According to PET-OMat-S (machine-learned potential), NiAu6Cu5 (Immm, orthorhombic) has a volume of 14.8 Å³ per atom. At the r²SCAN0 level, B8 BaO shows a net moment of 0.00 μB per atom. According to HSE06, CdInPSe (R3m) has a calculated least direct gap of 1.36 eV. According to LDA, Se substituting for Te in Y2BiTe (R-3m) (1 in 7) has a density of states within about 0.4 eV of the Fermi level of 0.431 states/eV per atom. At the r²SCAN with HSE06 band edges level, Al_Hf in K2HfH6 (P-62m, hexagonal) (at the chemical potentials of the host's decomposition phases) shows a formation energy with Fermi level in mid gap of 3.14 eV. At the r²SCAN+rVV10 level, InAlSb2 (I-42d) shows an energy above hull of 0.0 meV/atom, a cohesive energy of 3.22 eV/atom, a density of 5.05 g/cm³ and a formation energy with spin-orbit coupling of -0.221 eV/atom. At the r2SCAN level, AgNiTe (F-43m, cubic) shows an elastic constant (C11) of 128 GPa, an elastic constant (C12) of 78.8 GPa and an elastic constant (C44) of 17.1 GPa. According to r2SCAN, a (103) slab of LaRh2Si2N (I4/mmm, tetragonal) (terminated by a half layer of N over Rh) has a tensile surface stress averaged over directions of 0.1 N/m.